Simulation summary

epsilon-NiIn in P6/mmm, No. 191 / r²SCAN / critical temperature T_c (Coulomb pseudopotential μ* = 0.10) 0.00 K / critical temperature T_c (Coulomb pseudopotential μ* = 0.16) 0.00 K